First-principles data

Crystal, Symmetry, Theory, Remark, Result
alpha-B6O, -, r2SCAN+rVV10, -, volume of the conventional unit cell (hexagonal axes) 306.2 Å³; number of atoms in the cell 42
LaCuNiGe2, I-4m2, DFT-r2SCAN, -, volume of the conventional unit cell 176.7 Å³; number of atoms in the cell 10; volume per atom 17.67 Å³
Ru3CN2, Amm2, PET-OMat-S (machine-learned potential), -, volume of the conventional unit cell (Z = 2) 129.6 Å³
Ta4CN3, Pm, DFT-r2SCAN, -, volume of the conventional unit cell 94.72 Å³; number of atoms in the cell 8
Mn5O4(OH)4Br2, Cm, DFT-PBE, -, volume of the conventional unit cell 552.5 Å³; number of atoms in the cell 38
TiV4Mo, F-43m, DFT-r2SCAN, -, volume of the conventional unit cell 344.4 Å³; number of formula units Z 4
Li2HgGeS2Te2, C2, PBEsol+D3(BJ), -, volume of the conventional unit cell (Z = 2) 382.4 Å³; volume per atom 23.90 Å³
Sc2InAlN4, P4/mmm, DFT-r2SCAN, -, volume of the conventional unit cell 88.63 Å³; number of formula units Z 1
BiP4TaO10, Pc, MACE-MPA-0 (machine-learned potential), -, volume of the conventional unit cell (32 atoms) 492.6 Å³
Hf9Hg5C8, C2/m, DFT-r2SCAN, -, volume of the conventional unit cell (44 atoms) 697.8 Å³
chalcopyrite ZnSiP2, I-42d, DFT-PBEsol, -, volume of the conventional unit cell 298.9 Å³; number of atoms in the cell 16; volume per atom 18.68 Å³
Cu3Ag3PbSn3Si6P12, R3m, DFT-r2SCAN, -, volume of the conventional unit cell (hexagonal axes) 1619 Å³; number of atoms in the cell 84; volume per atom 19.27 Å³
WMo4S4Se6, Cm, MACE-MPA-0+D3(BJ) (machine-learned potential), -, volume of the conventional unit cell 574.1 Å³; number of atoms in the cell 30
BiTaO3Se, P21/m, DFT-r2SCAN, -, volume of the conventional unit cell 227.8 Å³; number of formula units Z 2; volume per atom 18.98 Å³
hexagonal delafossite ScCuO2, -, rigid-ion Morse (force field), -, volume of the conventional unit cell (Z = 2) 101.8 Å³
TiSn, I4/mmm, DFT-r2SCAN, -, volume of the conventional unit cell 172.6 Å³; number of formula units Z 4
Hf2ZrGeO8, Amm2, SevenNet-l3i5 (machine-learned potential), -, volume of the conventional unit cell (24 atoms) 272.4 Å³
CClF3, Cmc21, rVV10, -, volume of the conventional unit cell (Z = 4) 311.0 Å³
InB3N4, C2/m, r2SCAN+D3(BJ), -, volume of the conventional unit cell 334.4 Å³; number of formula units Z 4
Ba3Fe2O8, R-3m, DFT-r2SCAN, -, "volume of the conventional unit cell (hexagonal axes, 39 atoms) 606.8 Å³; volume per atom 15.56 Å³"
MgLa2Cu3Al4, P-4m2, PET-OMAD-S (machine-learned potential), doubtful: it relaxed to a cell whose proportions differ from the given one's by over 8%, volume of the conventional unit cell 192.0 Å³; number of atoms in the cell 10
CaGa2, P63/mmc, DFT (LDA), -, volume of the conventional unit cell 118.0 Å³; number of atoms in the cell 6
Y2ZnAl, P4/mmm, rSCAN, -, volume of the conventional unit cell 91.91 Å³; number of atoms in the cell 4; volume per atom 22.98 Å³
Cu2ZnSnSe2S2, Fmm2, DFT-r2SCAN, -, volume of the conventional unit cell (Z = 4) 684.2 Å³
tetragonal TlReO4, -, r2SCAN+rVV10, -, volume of the conventional unit cell 420.2 Å³; number of formula units Z 4
Sb2SeSTe, P2/m, r2SCAN+rVV10, -, volume of the conventional unit cell (10 atoms) 279.8 Å³; volume per atom 27.98 Å³
BaMgAg2Al2, P-3m1, DFT-HSE06, -, volume of the conventional unit cell (Z = 1) 146.3 Å³
cubic Laves phase ScIr2, -, optB88-vdW, -, volume of the conventional unit cell 405.1 Å³; number of formula units Z 8; volume per atom 16.88 Å³
Ni2Pd6Zn, Fmmm, DFT-r2SCAN, -, volume of the conventional unit cell 498.2 Å³; number of formula units Z 4; volume per atom 13.84 Å³
Cs3RbNa2Sb2, P3m1, DFT (LDA), -, volume of the conventional unit cell 324.6 Å³; number of atoms in the cell 8
CuAgHgI4, I-4, BEEF-vdW, -, volume of the conventional unit cell (14 atoms) 545.2 Å³
Ba3NiO4, R-3, r2SCAN+U, -, "volume of the conventional unit cell (hexagonal axes, Z = 6) 889.4 Å³"